[HSE06 hybrid DFT] seligmannite (CuPbAsS₃): computed minimum vertical gap between the valence and conduction bands = 1.72 eV, computed E_gap with SO coupling = 1.25 eV, computed lowest direct bandgap including spin-orbit interaction = 1.28 eV [expt.: band gap = 1.31 eV (orthorhombic)]
[r2SCAN meta-GGA] Pt₃Rh₄Mo₂ [C2/m]: V/N = 14.6 Å^3/atom